Simulation summary

- SrRu<sub>2</sub>O<sub>6</sub> (P-31m, No. 162), (11-20) plane strained biaxially by +1.5%: r2SCAN meta-GGA ε<sub>⊥</sub> (normal to the (11-20) plane) -1.413 %